- MoRuRhIr (space group Pmmm): r2SCAN real permittivity ε′ at 633 nm -9.4, imaginary dielectric function ε_2(633 nm) 49